Ba3SrAg (space group P21/m) by r2SCAN meta-GGA => energy above hull (E_hull) 47 meV per atom, cohesive energy Ec 2.23 eV/atom, mass density 3.74 g/cm3
ordered CdSnAs1.5P0.5 (space group C2) by r2SCAN+rVV10 => energy above hull (E_hull) 2 meV per atom, cohesive energy Ec 2.96 eV/atom, mass density 5.47 g/cm3, formation energy with SOC -0.173 eV/atom
CsNiVBr6 (space group C2) by r2SCAN+U+rVV10 => energy above hull (E_hull) 64 meV per atom, mass density 3.93 g/cm3
U2ZrS6 (space group C2/m) by r2SCAN+rVV10 => energy above hull (E_hull) 87 meV per atom, cohesive energy Ec 5.76 eV/atom, mass density 5.43 g/cm3
Ba3SrBr8 (space group I4/mmm) by r2SCAN+rVV10 => energy above hull (E_hull) 30 meV per atom, cohesive energy Ec 4.20 eV/atom, mass density 4.33 g/cm3
K4La6OsI14 (space group P4/mnc) by r2SCAN+rVV10 => energy above hull (E_hull) 8 meV per atom, cohesive energy Ec 3.89 eV/atom, mass density 4.55 g/cm3, formation energy with SOC -1.554 eV/atom
Li2UGeSe4 (space group P2/m) by r2SCAN meta-GGA => energy above hull (E_hull) 41 meV per atom, cohesive energy Ec 3.99 eV/atom, mass density 5.79 g/cm3, formation energy with SOC -1.165 eV/atom
Li2Pb2WO6 (space group P-3) by r2SCAN+rVV10 => energy above hull (E_hull) 91 meV per atom, cohesive energy Ec 5.12 eV/atom, mass density 7.23 g/cm3, formation energy with SOC -1.894 eV/atom
6H-Ba3Cr2MoO9 by r2SCAN+U => energy above hull (E_hull) 0.0 meV per atom, mass density 6.37 g/cm3
Tl2ZnSe4 (space group I-4) by r2SCAN+rVV10 => energy above hull (E_hull) 45 meV per atom, cohesive energy Ec 2.86 eV/atom, mass density 6.80 g/cm3, formation energy with SOC -0.400 eV/atom
RaSc2Si3O10 (space group P21/m) by r2SCAN meta-GGA => energy above hull (E_hull) 0.0 meV per atom, cohesive energy Ec 6.62 eV/atom, mass density 4.60 g/cm3, formation energy with SOC -3.372 eV/atom
Li2BaGeSe3S (space group Cm) by r2SCAN+rVV10 => energy above hull (E_hull) 4 meV per atom, cohesive energy Ec 3.95 eV/atom, mass density 4.16 g/cm3
Zr2RhIrAs2 (space group Pm) by r2SCAN meta-GGA => energy above hull (E_hull) 4 meV per atom, cohesive energy Ec 6.06 eV/atom, mass density 9.19 g/cm3, formation energy with SOC -1.103 eV/atom
Cu2MoO4 (space group Fd-3m) by r2SCAN meta-GGA => energy above hull (E_hull) 104 meV per atom, cohesive energy Ec 4.85 eV/atom, mass density 6.04 g/cm3
KAg4F7 (space group Cm) by r2SCAN meta-GGA => energy above hull (E_hull) 6 meV per atom, cohesive energy Ec 3.11 eV/atom, mass density 5.64 g/cm3
K5AtCl4 (space group R-3m) by r2SCAN+rVV10 => energy above hull (E_hull) 16 meV per atom, mass density 2.74 g/cm3, formation energy with SOC -2.089 eV/atom
Rb3BiCd2O6 (space group C2/m) by r2SCAN meta-GGA => energy above hull (E_hull) 0.0 meV per atom, cohesive energy Ec 3.34 eV/atom, mass density 6.65 g/cm3, formation energy with SOC -1.321 eV/atom
C16H14N2O4S (space group P21) by r2SCAN+rVV10 => energy above hull (E_hull) 250 meV per atom, cohesive energy Ec 5.06 eV/atom, mass density 1.52 g/cm3
YNbN2 (space group P63/mmc) by r2SCAN meta-GGA => energy above hull (E_hull) 0.0 meV per atom, cohesive energy Ec 6.68 eV/atom, mass density 7.16 g/cm3
Rb(NH3)2F (space group C2/c) by r2SCAN meta-GGA => energy above hull (E_hull) 18 meV per atom, cohesive energy Ec 3.35 eV/atom, mass density 2.32 g/cm3
BaYCl5 (space group C2/c) by r2SCAN+rVV10 => energy above hull (E_hull) 97 meV per atom, cohesive energy Ec 4.64 eV/atom, mass density 3.22 g/cm3
potassium amide (KNH2) (space group P21/m) by r2SCAN+rVV10 => energy above hull (E_hull) 0.0 meV per atom, cohesive energy Ec 3.05 eV/atom, mass density 1.80 g/cm3 [lab value: density = 1.64 g/cm³ (298 K)]
Sm2Te4O11 (space group C2/c) by r2SCAN meta-GGA (remark: 4f levels left out) => energy above hull (E_hull) 0.0 meV per atom, mass density 6.39 g/cm3, formation energy with SOC -1.968 eV/atom
ordered Mg0.25Hg0.25Zn0.5S (space group I-42m) by r2SCAN meta-GGA => energy above hull (E_hull) 31 meV per atom, cohesive energy Ec 3.06 eV/atom, mass density 4.61 g/cm3, formation energy with SOC -0.944 eV/atom
SrCuO2(O2) (space group P-1) by r2SCAN meta-GGA => energy above hull (E_hull) 91 meV per atom, cohesive energy Ec 4.14 eV/atom, mass density 4.50 g/cm3
K2BaSrBr6 (space group P21/c) by r2SCAN+rVV10 => energy above hull (E_hull) 58 meV per atom, cohesive energy Ec 3.73 eV/atom, mass density 3.48 g/cm3
Cs4CaMn3F12 (space group Im-3m) by r2SCAN+U => energy above hull (E_hull) 2 meV per atom, mass density 4.77 g/cm3
LaCrO4Br (space group C2/m) by r2SCAN meta-GGA => energy above hull (E_hull) 0.0 meV per atom, cohesive energy Ec 5.35 eV/atom, mass density 4.26 g/cm3
C8H6Mn2O6S3 (space group P21/m) by r2SCAN+rVV10 => energy above hull (E_hull) 307 meV per atom, cohesive energy Ec 4.89 eV/atom, mass density 1.94 g/cm3
perovskite calcium zirconium sulfide by r2SCAN meta-GGA => energy above hull (E_hull) 29 meV per atom, cohesive energy Ec 5.36 eV/atom, mass density 3.39 g/cm3
C13H20O7 (space group P21) by r2SCAN+rVV10 => energy above hull (E_hull) 240 meV per atom, cohesive energy Ec 4.54 eV/atom, mass density 1.45 g/cm3
Mg3(SO4)2(OH)2 (space group P43212) by r2SCAN meta-GGA => energy above hull (E_hull) 0.0 meV per atom, cohesive energy Ec 4.67 eV/atom, mass density 2.77 g/cm3